Computed values

With the study of a defect in DD-RSH-CAM (with r²SCAN+rVV10's lattice and size correction), we obtain for Ge at the As position in LiBeB₅As (space group C2/m) an E_A − E_VBM of the defect (DD-RSH-CAM) of 0.74 eV and a distance of the deepest charge transition level from the closer band edge, calculated with DD-RSH-CAM of 0.74 eV.